Computed values

At the r2SCAN+rVV10 level, TlLuS2 (#194) shows a unit cell volume (Z = 2) of 196.2 Å³.
According to GGA-PBEsol, Ca4Ag16BiSb3 (P-43m) has a unit cell volume (Z = 1) of 489.3 Å³.
According to MACE-MPA-0 (machine-learned potential), WRh2Ga (#139) has a unit cell volume (Z = 2) of 115.9 Å³.
At the GGA-PBEsol level, BaCuBi (#194) shows a unit cell volume (Z = 2) of 177.9 Å³ and a volume per atom of 29.65 Å³.
According to GGA-PBEsol, In3BP4 (#38) has a unit cell volume (Z = 2) of 344.2 Å³.
According to r2SCAN+SOC, NbPt2 (Immm) has a unit cell volume of 94.81 Å³, a number of atoms in the cell of 6 and a volume per atom of 15.80 Å³.
According to PBE0, half-Heusler NbCoGe has a unit cell volume of 179.4 Å³ and a number of formula units Z of 4.
At the rev-vdW-DF2 level, Tl3SI (#129) shows a unit cell volume of 360.5 Å³, a number of formula units Z of 2 and a volume per atom of 36.05 Å³.